PET-OMat-S (machine-learned potential) predicts that Nb5Ta4Co [P4/mmm, No. 123] has a unit cell volume (10 atoms) of 175.4 Å³.
DFT-r2SCAN gives HfTiNi2Si2 [R3m, No. 160] a unit cell volume (hexagonal axes) of 270.8 Å³, a number of atoms in the cell of 18 and a volume per atom of 15.04 Å³.
MACE-MPA-0 (machine-learned potential) predicts that MnCo4 [R-3m, No. 166] has a unit cell volume (hexagonal axes, 15 atoms) of 162.5 Å³ and a volume per atom of 10.83 Å³.
r2SCAN+rVV10 gives hafnium(IV) nitride [Pnma, No. 62] a unit cell volume of 336.0 Å³ and a number of atoms in the cell of 28.
PBE0 predicts that RbSc2NbO6 [C2/m, No. 12] has a unit cell volume (20 atoms) of 348.0 Å³ and a volume per atom of 17.40 Å³.
DFT-HSE06 predicts that FePt2In [P4/mmm, No. 123] (remark: not the ground state) has a unit cell volume (Z = 1) of 64.02 Å³.
DFT-r2SCAN gives Ti4Si3Ge [P2/m, No. 10] a unit cell volume of 119.0 Å³ and a number of formula units Z of 1.
MACE-MPA-0 (machine-learned potential) gives TaNbPtCo3 [R3m, No. 160] a unit cell volume (hexagonal axes) of 247.4 Å³ and a number of atoms in the cell of 18.